Computed values

| formula | space group | method | result |
|---|---|---|---|
| Ru2GeSn | P4/mmm | GGA-PBEsol | unit-cell volume 59.68 Å³; number of formula units Z 1 |
| Si2GeN4 | P21/m | GGA-PBE | volume of the unit cell (14 atoms) 160.1 Å³ |
| Pd2Pb | P63/mmc | r2SCAN-L | unit cell volume (6 atoms) 110.3 Å³; volume per atom 18.39 Å³ |
| SnSi3S6 | R3 | r2SCAN+rVV10 | cell volume V (hexagonal axes) 645.5 Å³; number of atoms in the cell 30 |